{"compound": "10.6BaO-42.3Bi2O3-47.1SiO2 glass (mol%)", "method": "r2SCAN+rVV10", "remark": "a learned potential made the glass", "S_vib(300 K) [k_B per atom]": 2.92, "zero point energy E_ZP [meV atom⁻¹]": 68.3}
{"compound": "(ZnO)0.385(MgO)0.373(In2O3)0.18(Ga2O3)0.062 glass", "method": "r2SCAN+rVV10", "remark": "a learned potential made the glass", "S_vib(300 K) [k_B per atom]": 2.49, "zero point energy E_ZP [meV atom⁻¹]": 63.6}
{"compound": "non-crystalline Ti₀.₅₇La₀.₃₁Al₀.₁₂O₁.₇₈", "method": "r2SCAN+rVV10", "remark": "a learned potential made the glass", "S_vib(300 K) [k_B per atom]": 2.32, "zero point energy E_ZP [meV atom⁻¹]": 70.0}
{"compound": "(TiO2)0.844(HfO2)0.115(Bi2O3)0.042 glass", "method": "r2SCAN+rVV10", "remark": "a learned potential made the glass", "S_vib(300 K) [k_B per atom]": 2.19, "zero point energy E_ZP [meV atom⁻¹]": 72.2}
{"compound": "(SiO2)0.78(P2O5)0.099(CaO)0.121 glass", "method": "r2SCAN+rVV10", "remark": "a learned potential made the glass", "S_vib(300 K) [k_B per atom]": 1.82, "zero point energy E_ZP [meV atom⁻¹]": 102}
{"compound": "non-crystalline Ti30Cu20Ni20Nb15Zr15", "method": "DFT-r2SCAN", "remark": "a learned potential made the glass", "S_vib(300 K) [k_B per atom]": 4.10, "zero point energy E_ZP [meV atom⁻¹]": 30.7}
{"compound": "amorphous C58Si32B10 at 2.629 g/cm³", "method": "r2SCAN+rVV10", "remark": "a learned potential made the glass", "S_vib(300 K) [k_B per atom]": 1.122, "zero point energy E_ZP [meV atom⁻¹]": 115}
{"compound": "B78C13H9 glass (at.%, density 2.095 g/cm³)", "method": "r2SCAN+rVV10", "remark": "a learned potential made the glass", "S_vib(300 K) [k_B per atom]": 0.832, "zero point energy E_ZP [meV atom⁻¹]": 136}
{"compound": "(SnO2)0.693(In2O3)0.307 glass", "method": "r2SCAN+rVV10", "remark": "a learned potential made the glass", "S_vib(300 K) [k_B per atom]": 2.50, "zero point energy E_ZP [meV atom⁻¹]": 65.2}
{"compound": "Si89B11 glass (at.%, density 2.244 g/cm³)", "method": "r2SCAN+rVV10", "remark": "a learned potential made the glass", "S_vib(300 K) [k_B per atom]": 2.39, "zero point energy E_ZP [meV atom⁻¹]": 62.0}
{"compound": "Ge25Te20Se55 glass", "method": "r2SCAN+rVV10", "remark": "a learned potential made the glass", "S_vib(300 K) [k_B per atom]": 5.09, "zero point energy E_ZP [meV atom⁻¹]": 26.2}
{"compound": "Ga12Te14Se74 glass", "method": "r2SCAN+rVV10", "remark": "a learned potential made the glass", "S_vib(300 K) [k_B per atom]": 5.28, "zero point energy E_ZP [meV atom⁻¹]": 24.1}